Formula, Symmetry, Theory, Result
chalcopyrite lithium indium ditelluride, -, LDA, conventional cell volume (Z = 4) 497.1 Å³
barium dichloride (BaCl2), P-3m1, PET-OMAD-S+D3(BJ) (machine-learned potential), unit cell volume 104.8 Å³; number of formula units Z 1
ordered PdIn0.5Al1.5, Fmm2, MACE-MPA-0 (machine-learned potential), volume of the conventional unit cell 413.3 Å³; number of atoms in the cell 24; volume per atom 17.22 Å³
boron subphosphide (B6P), R-3m, r2SCAN, "unit cell volume (hexagonal axes, 42 atoms) 366.2 Å³"
Cs2ScI5, P4/mmm, HSE06, unit-cell volume 414.0 Å³; number of atoms in the cell 8; volume per atom 51.76 Å³
Ca2CrN3, P-1, r2SCAN, volume of the unit cell (12 atoms) 162.8 Å³; volume per atom 13.57 Å³
Ba2YInSe5, Cmc21, vdW-DF2, conventional cell volume 1187 Å³; number of atoms in the cell 36
silver tetrathiophosphate (Ag3PS4), Pmn21, PBEsol, unit cell volume (Z = 2) 330.3 Å³